* Ag₂F₇K₃ (Ccce): DFT (r2SCAN) electronic DOS at the Fermi energy 0.23 per eV per atom
* Cu₂Rh₃Sb (P3̄m1): DFT (r2SCAN) electronic DOS at the Fermi energy 0.66 per eV per atom